When Na3Ni2ScO6 (No. 12) is calculated with r2SCAN+U shifted to the HSE06 gap, the computed absorption edge offset above Eg is 0.11 eV, the direct optical absorption onset E_onset at 10 μm⁻¹ is 2.97 eV, the linear absorption coefficient (direct transitions, 589 nm) is 0.00 per μm and the maximum theoretical PV efficiency for a 0.5-micrometer-thick absorber (direct absorption only) is 13.6 %.
When CsPaSe2Cl (No. 11) is calculated with r2SCAN+rVV10 shifted to the HSE06 gap, the computed absorption edge offset above Eg is 0.07 eV, the direct optical absorption onset E_onset at 10 μm⁻¹ is 4.51 eV, the linear absorption coefficient (direct transitions, 589 nm) is 0.00 per μm and the maximum theoretical PV efficiency for a 0.5-micrometer-thick absorber (direct absorption only) is 11.6 %.
When SrY2Te4 (No. 62) is calculated with r2SCAN+rVV10 shifted to the HSE06 gap, the computed absorption edge offset above Eg is 0.69 eV, the direct optical absorption onset E_onset at 10 μm⁻¹ is 2.66 eV, the linear absorption coefficient (direct transitions, 589 nm) is 0.89 per μm and the maximum theoretical PV efficiency for a 0.5-micrometer-thick absorber (direct absorption only) is 15.0 %.
When NaLiNb2Te4 (No. 164) is calculated with r2SCAN shifted to the HSE06 gap, the computed absorption edge offset above Eg is 0.34 eV, the linear absorption coefficient (direct transitions, 589 nm) is 31 per μm and the maximum theoretical PV efficiency for a 0.5-micrometer-thick absorber (direct absorption only) is 20.4 %.
We ran r2SCAN shifted to the HSE06 gap on Pt3V2Se8 (No. 55) and found that its computed absorption edge offset above Eg is 0.10 eV, its direct optical absorption onset E_onset at 10 μm⁻¹ is 1.13 eV, its linear absorption coefficient (direct transitions, 589 nm) is 33 per μm and its maximum theoretical PV efficiency for a 0.5-micrometer-thick absorber (direct absorption only) is 24.7 %.
When C3S2Cl4 (No. 14) is calculated with r2SCAN+rVV10 shifted to the HSE06 gap, the computed absorption edge offset above Eg is 0.04 eV, the direct optical absorption onset E_onset at 10 μm⁻¹ is 3.22 eV, the linear absorption coefficient (direct transitions, 589 nm) is 0.00 per μm and the maximum theoretical PV efficiency for a 0.5-micrometer-thick absorber (direct absorption only) is 7.4 %.
We ran r2SCAN shifted to the HSE06 gap on AlMoSbO6 (No. 163) and found that its computed absorption edge offset above Eg is 0.08 eV, its direct optical absorption onset E_onset at 10 μm⁻¹ is 3.35 eV, its linear absorption coefficient (direct transitions, 589 nm) is 2.5 per μm and its maximum theoretical PV efficiency for a 0.5-micrometer-thick absorber (direct absorption only) is 17.0 %.
When NaSnSbTe3 (P3m1) is calculated with r2SCAN+rVV10 shifted to the HSE06 gap, the computed absorption edge offset above Eg is 0.20 eV, the direct optical absorption onset E_onset at 10 μm⁻¹ is 1.24 eV, the linear absorption coefficient (direct transitions, 589 nm) is 71 per μm and the maximum theoretical PV efficiency for a 0.5-micrometer-thick absorber (direct absorption only) is 22.2 %.
We ran r2SCAN shifted to the HSE06 gap on K3Ag2HP4O14 (P-1) and found that its computed absorption edge offset above Eg is 0.01 eV, its direct optical absorption onset E_onset at 10 μm⁻¹ is 2.48 eV, its linear absorption coefficient (direct transitions, 589 nm) is 0.00 per μm and its maximum theoretical PV efficiency for a 0.5-micrometer-thick absorber (direct absorption only) is 9.7 %.
When Sr3CaPa2N6 (C2/m) is calculated with r2SCAN shifted to the HSE06 gap, the computed absorption edge offset above Eg is 0.28 eV, the direct optical absorption onset E_onset at 10 μm⁻¹ is 3.12 eV, the linear absorption coefficient (direct transitions, 589 nm) is 0.057 per μm and the maximum theoretical PV efficiency for a 0.5-micrometer-thick absorber (direct absorption only) is 13.7 %.
We ran r2SCAN+rVV10 shifted to the HSE06 gap on RbTlAu2Se2 (No. 38) and found that its computed absorption edge offset above Eg is 0.18 eV, its direct optical absorption onset E_onset at 10 μm⁻¹ is 2.96 eV, its linear absorption coefficient (direct transitions, 589 nm) is 1.7 per μm and its maximum theoretical PV efficiency for a 0.5-micrometer-thick absorber (direct absorption only) is 22.8 %.
When AuInTe2 (P-1) is calculated with r2SCAN+rVV10 shifted to the HSE06 gap, the computed absorption edge offset above Eg is 0.50 eV, the direct optical absorption onset E_onset at 10 μm⁻¹ is 2.10 eV, the linear absorption coefficient (direct transitions, 589 nm) is 10 per μm and the maximum theoretical PV efficiency for a 0.5-micrometer-thick absorber (direct absorption only) is 15.5 %.
When C15H14F2N2Si (P-1) is calculated with r2SCAN+rVV10 shifted to the HSE06 gap, the computed absorption edge offset above Eg is 0.04 eV, the direct optical absorption onset E_onset at 10 μm⁻¹ is 2.89 eV, the linear absorption coefficient (direct transitions, 589 nm) is 0.00 per μm and the maximum theoretical PV efficiency for a 0.5-micrometer-thick absorber (direct absorption only) is 9.0 %.
We ran r2SCAN shifted to the HSE06 gap on stannite Cu2ZnSiS4 (No. 121) and found that its computed absorption edge offset above Eg is 0.12 eV, its direct optical absorption onset E_onset at 10 μm⁻¹ is 3.72 eV, its linear absorption coefficient (direct transitions, 589 nm) is 0.00 per μm and its maximum theoretical PV efficiency for a 0.5-micrometer-thick absorber (direct absorption only) is 8.7 %.
When K2MgSnPo4 (I-42m) is calculated with r2SCAN shifted to the HSE06 gap with spin–orbit coupling, the computed absorption edge offset above Eg is 0.67 eV, the direct optical absorption onset E_onset at 10 μm⁻¹ is 1.64 eV, the linear absorption coefficient (direct transitions, 589 nm) is 21 per μm and the maximum theoretical PV efficiency for a 0.5-micrometer-thick absorber (direct absorption only) is 11.8 %.
We ran r2SCAN shifted to the HSE06 gap on Hf2Pd2InSb (No. 122) and found that its computed absorption edge offset above Eg is 0.39 eV, its direct optical absorption onset E_onset at 10 μm⁻¹ is 1.51 eV, its linear absorption coefficient (direct transitions, 589 nm) is 41 per μm and its maximum theoretical PV efficiency for a 0.5-micrometer-thick absorber (direct absorption only) is 12.8 %.